{"formula": "NiBi6Br", "sg": "C2/m, No. 12", "case": "no spin", "xc": "r2SCAN+rVV10", "enthalpy of formation [eV per atom]": -0.09}
{"formula": "antifluorite Na2Se", "case": "-1.5% uniaxial strain along [001]", "xc": "DFT-PBEsol", "strain energy per atom [meV atom⁻¹]": 0.781, "σ_uniaxial (tensile > 0) [GPa]": -0.583}
{"formula": "NiAl", "sg": "P4/mmm", "case": "on the lattice of TiAl", "xc": "DFT (LDA)", "lowest zone-center optical phonon frequency (negative if imaginary) [1/cm]": 28.51}
{"formula": "RbKO", "sg": "P-43m, No. 215", "xc": "DFT-r2SCAN", "enthalpy of formation [eV per atom]": -1.10}
{"formula": "Sc2Ni2B2C3", "sg": "I4/mmm, No. 139", "xc": "DFT-r2SCAN", "density [g/cc]": 4.72, "cohesion energy [eV per atom]": 6.26, "density of states at the Fermi level [per eV per atom]": 0.45}
{"formula": "Cs2Si2S5", "sg": "P-43m, No. 215", "xc": "DFT-PBE", "density [g/cc]": 2.48, "energy above the convex hull of competing phases [meV atom⁻¹]": -25, "cohesion energy [eV per atom]": 3.90}
{"formula": "CuZnTeI", "sg": "Pmm2, No. 25", "xc": "DFT-PBE", "net spin moment [Bohr magnetons per atom]": 0.00}
{"formula": "BaBe2V2O8", "sg": "P-1, No. 2", "xc": "r2SCAN+rVV10", "K0 [GPa]": 77}